| crystal | space group | method | cell volume [Å³] | number of formula units Z |
|---|---|---|---|---|
| tetragonal Hg3ZnTe4 | I-42m | HSE06 | 537.4 | 2 |